NdIr2 (Fd-3m) was studied in AM05+U, where its calculated band gap equals 0.00 eV.

Within r2SCAN with spin–orbit coupling, holes in MgTiN2 (Pnma) (remark: The undoped crystal's own electrons and holes change the coefficient by 10 μV/K or more up to 10¹⁸ per cm³ at 900 K, and the second set's often at heavier doping and lower temperature too. Those values hang on the gap, and on giving electrons and holes the same relaxation time. r2SCAN usually makes a gap too narrow. HSE06 gives these bands a gap of 1.65 eV) is found to have a thermopower at 900 K for a doping level of 1e+18 cm⁻³ of 507 μV/K, a thermopower at 900 K for a doping level of 1e+19 cm⁻³ of 351 μV/K and a thermopower at 900 K for a doping level of 1e+20 cm⁻³ of 169 μV/K.

luzonite (Cu3AsS4) was studied in r2SCAN+rVV10, where its calculated density equals 4.57 g cm⁻³, its ΔE vs. competing phases equals 24 meV atom⁻¹ and its cohesive energy equals 3.76 eV atom⁻¹. When it is measured, the density is 4.478 g/cm³ (luzonite, 299 K, X-ray diffraction).

IrFeO4 (P2/c, no. 13) was studied in r2SCAN+U, where its EFG tensor eigenvalue Vzz for Fe equals -1.52 ×10²¹ V/m² and its Fe-site field-gradient asymmetry parameter equals 0.79.

Within r2SCAN meta-GGA, BaIr2Sn2 (I4/mmm) is found to have a bare intraband plasma frequency ħω_p of 4.50 eV, a lowest principal unscreened plasma frequency of 4.40 eV, a ħω of the lowest plasmon of 12.42 eV, a fraction of incident sunlight absorbed by an opaque specimen of 44 %, a visible transmittance T_vis at a film thickness of 10 nm of 28 % and a hyperbolic window width of 0.00 eV.

Within r2SCAN+U, NpK2Cl6 (C2/m, no. 12) is found to have a mean net atomic charge of K from Bader analysis of 0.89 e, a mean net atomic charge of Np from Bader analysis of 2.33 e and a mean net atomic charge of Cl from Bader analysis of -0.69 e.

In7AlSb8 (Pmm2) (-4.5% uniaxial strain along [001], other dimensions held) was studied in r2SCAN meta-GGA (remark: doubtful: a control may not isolate what it is meant to, or may not be quite as described), where its mean nearest-neighbor separation equals 3.016 Å, its shortest bond length from In to its first coordination sphere equals 2.975 Å and its maximum first-shell bond length around indium equals 3.618 Å.

Within r2SCAN+rVV10, a random alloy of Ta0.25W0.75Se2 (P6_3/mmc, no. 194) is found to have a V/N of 21.0 Å^3/atom.

Within HSE06 hybrid DFT, a substitutional indium impurity at the silicon site (In(Si)) in amorphous N18.18O45.45Si36.36 (remark: this method failed its lab check in oxides; a learned potential made the glass; HSE06 spreads holes too much in silica) is found to have a std. dev. of the 0/-1 charge transition level (above VBM, over sites) of 0.26 eV and a std. dev. of the -1/-2 charge transition level (above VBM, over sites) of 0.79 eV.

A nitrogen vacancy (V(N)) in NbCa2N3 (C2/c, no. 15) (site 8f at 0.14 0.44 0.06) was studied in r2SCAN with HSE06 band edges (remark: further charges may be stable), where its (3+/2+) CTL below the CBM equals 1.66 eV.

V5Ge2As (I4/mcm) was studied in r2SCAN meta-GGA, where its n(As 4s) per atom summed over filled states equals 1.5, its centre of gravity of the occupied As 4s states with respect to the Fermi energy equals -12.76 eV, its n(As 4p) per atom summed over filled states equals 3.8 and its centre of gravity of the occupied As 4p states with respect to the Fermi energy equals -5.01 eV.

Ga3Zn4AuSr2 (P-4m2, no. 115) was studied in r2SCAN meta-GGA, where its C11 equals 106 GPa, its C12 equals 18.5 GPa, its C13 equals 54.1 GPa, its C33 equals 94.6 GPa, its C44 equals 26.7 GPa and its C66 equals 21.6 GPa.

Within r2SCAN meta-GGA, sodium cerate (Na2CeO3) (C2/m, no. 12) is found to have a me* of 23.00 m₀.

Within TASK, AgYSe2 (C2/m, no. 12) (on the lattice of YAgS2) is found to have a hole effective mass (harmonic mean over directions) of 0.406 m₀.

Within r2SCAN meta-GGA, LaTiTaO6 (C2) is found to have an ion-clamped dielectric constant of 4.59, an ε0 − ε∞ of 21.0, a RI of 2.14, an optical anisotropy Δn of 0.237, a below-bandgap Fresnel reflectance of 0.132 and an αel of 15.4 Å³ per formula unit.

Within DD-RSH-CAM, hydrogen in an interstitial position (H(i)) in GeSiSe3 (C2/m, no. 12) is found to have a (+/-) CTL above the VBM of 1.13 eV and a (+/-) CTL below the CBM of 0.65 eV.